Simulation summary

Within MACE-MPA-0 (machine-learned potential), ordered Hf0.5Zr0.5O2 in Cmmm, #65 (+2.25% shear, axes [100] and [001]) is found to have a strain energy per atom of 2.101 meV per atom and a shearing stress of 2.296 GPa. Within r2SCAN meta-GGA, CsUO3Br in P21/m, #11 (+3% strain applied along the [010] axis) is found to have a strain energy per atom of 5.000 meV per atom and a σ_uniaxial (tensile > 0) of 2.129 GPa. Within r2SCAN meta-GGA, Bi2Ti4O11 in C2/m (+2% biaxial strain in the (001) plane, other dimensions held) is found to have a strain energy per atom of 10.95 meV per atom and an average in-plane stress (tensile positive) of 6.826 GPa. Within rev-vdW-DF2, GeAs2Te4 in R-3m, #166 (+2% strain applied along the [11-20] axis) is found to have a strain energy per atom of 2.286 meV per atom and a σ_uniaxial (tensile > 0) of 1.310 GPa. Within r2SCAN meta-GGA, NaSbSe2 in R-3m, #166 (-1.5% biaxial strain parallel to (11-20)) is found to have a strain energy per atom of 3.047 meV per atom and an average in-plane stress (tensile positive) of -1.293 GPa. Within MACE-MPA-0 (machine-learned potential), Fe2Co in P-3m1 (+2.4% biaxial strain in the (0001) plane, other dimensions held) is found to have a strain energy per atom of 20.24 meV per atom and an average in-plane stress (tensile positive) of 10.91 GPa.